Q: What does r²SCAN+rVV10 give for R$\bar{3}$m PtCoO$_{2}$(0001) on top of I$\bar{4}$2d CuBSe$_{2}$(110) (remark: this method failed a lab check: work of separation)?
A: The work of separation is 3.21 J/m².

Q: What does r²SCAN+rVV10 give for Pm-3m HoRh(100) on P-3m1 Ni2In3(01-11), fit 2?
A: The work of separation is 3.19 J/m², the shortest distance across is 2.51 Å and the contact potential is 0.109 eV.

Q: What does r²SCAN+rVV10 give for Fm$\bar{3}$m Rb$_{2}$PbCl$_{6}$(111) on top of Fd$\bar{3}$m Ge(111)?
A: The work of separation is 1.50 J/m² and the shortest distance across is 2.26 Å.

Q: What does r²SCAN+rVV10 give for Fm-3m YSe(100) on P43212 Cu2S(101) (remark: this method failed a lab check: work of separation)?
A: The work of separation is 1.63 J/m².

Task: estimate the r²SCAN+rVV10 result for Pbcn AlTaO$_{4}$(001) on top of I$\bar{4}$ InPS$_{4}$(100).
Answer: work of separation 0.252 J/m², shortest distance across 2.17 Å and interface dipole -0.0319 eV

Q: What does r²SCAN+rVV10 give for Pm-3m RbGeI3(100) on C2/m Ga4GeO8(001)?
A: The work of separation is 0.447 J/m², the shortest distance across is 1.96 Å and the interface dipole is 0.735 eV.

Task: estimate the r²SCAN+rVV10 result for P6/mmm LaCu$_{2}$(10$\bar{1}$0) on top of P2$_{1}$3 PtAl(110).
Answer: work of separation 3.54 J/m², shortest distance across 2.35 Å and contact potential -0.74 eV

Q: What does r²SCAN+rVV10 give for R3m InGaZnO$_{4}$(11$\bar{2}$0) on top of P$\bar{4}$2$_{1}$m BaTe$_{3}$(100)?
A: The work of separation is 0.66 J/m², the shortest distance across is 2.46 Å and the interface dipole is -0.57 eV.

Q: What does r²SCAN+rVV10 give for P2$_{1}$/c La$_{2}$Si$_{2}$O$_{7}$(011) on top of Pca2$_{1}$ Bi$_{2}$MoO$_{6}$(100)?
A: The work of separation is 1.19 J/m², the shortest distance across is 2.11 Å and the interface dipole is -1.63 eV.

Task: estimate the r²SCAN+rVV10 result for P6$_{3}$/mmc Hf(0001) on top of Pm$\bar{3}$m LuMg(100).
Answer: work of separation 2.88 J/m², shortest distance across 2.98 Å and contact potential 1.49 eV

Q: What does r²SCAN+rVV10 give for P6/mmm YGa$_{2}$(10$\bar{1}$1) on top of P6$_{3}$/m Si$_{3}$N$_{4}$(10$\bar{1}$0) (remark: this method failed a lab check: work of separation)?
A: The work of separation is 2.45 J/m².

Task: estimate the r²SCAN+rVV10 result for I4/mmm TaNi$_{2}$(110) on top of Fm$\bar{3}$m Co$_{2}$MnSi(111).
Answer: work of separation 4.19 J/m², shortest distance across 2.31 Å and contact potential -0.36 eV

Task: estimate the r²SCAN+rVV10 result for Im-3m Na(110) on I4/mcm Nb5Si3(110), fit 2.
Answer: work of separation 1.41 J/m², shortest distance across 2.80 Å and contact potential -1.90 eV

Task: estimate the r²SCAN+rVV10 result for Ti(0001) on KBr(001) (rock salt structure) (remark: this method failed a lab check: a work of adhesion's change between two substrates).
Answer: work of separation 0.620 J/m², work of adhesion (at most twice the metal's surface energy) 0.618 J/m² and contact angle 138 degrees

Task: estimate the r²SCAN+rVV10 result for P4mm BaTiO$_{3}$(110) on top of P4$_{2}$/mnm SnO$_{2}$(100).
Answer: work of separation 1.50 J/m², shortest distance across 2.01 Å and interface dipole -1.80 eV

Q: What does r²SCAN+rVV10 give for P-6m2 WC(10-10) on Pm-3m RuAl(100), fit 3?
A: The work of separation is 5.71 J/m², the shortest distance across is 1.94 Å and the contact potential is 1.05 eV.

Task: estimate the r²SCAN+rVV10 result for the Hf-terminated SrHfO$_{3}$(010)–Ag(001) interface (remark: this method failed a lab check: a work of adhesion's change between two substrates).
Answer: work of separation 1.00 J/m², work of adhesion (at most twice the metal's surface energy) 1.00 J/m² and contact angle 103 degrees

Q: What does r²SCAN+rVV10 give for Ibam SiS2(110) on Fm-3m HfO2(110), fit 2?
A: The work of separation is 0.288 J/m², the shortest distance across is 2.84 Å and the interface dipole is -0.669 eV.

Q: What does r²SCAN+rVV10 give for Pm$\bar{3}$m TmAu(110) on top of P$\bar{3}$1m Ta$_{2}$N(10$\bar{1}$0)?
A: The work of separation is 3.01 J/m², the shortest distance across is 2.33 Å and the contact potential is -0.649 eV.

Q: What does r²SCAN+rVV10 give for Cc Cu$_{2}$SiS$_{3}$(010) on top of R$\bar{3}$m GeSb$_{2}$Te$_{4}$(0001)?
A: The work of separation is 0.25 J/m², the shortest distance across is 2.72 Å and the interface dipole is 0.68 eV.

Task: estimate the r²SCAN+rVV10 result for the YF$_{3}$(010)–Cd(0001) interface (remark: this method failed a lab check: a work of adhesion's change between two substrates).
Answer: work of separation 0.30 J/m², work of adhesion (at most twice the metal's surface energy) 0.30 J/m² and contact angle 110 degrees

Q: What does r²SCAN+rVV10 give for Fm$\bar{3}$m TbN(100) on top of P6$_{3}$mc CdS(11$\bar{2}$0)?
A: The work of separation is 0.750 J/m², the shortest distance across is 2.36 Å and the interface dipole is -1.96 eV.

Task: estimate the r²SCAN+rVV10 result for I4/mcm CuAl2(101) on Pnma YScO3(001) (remark: this method failed a lab check: work of separation).
Answer: work of separation 1.81 J/m²

Task: estimate the r²SCAN+rVV10 result for R3m ZrCl$_{2}$(0001) on top of Fm$\bar{3}$m YN(100).
Answer: work of separation 0.35 J/m², shortest distance across 3.17 Å and interface dipole -0.05 eV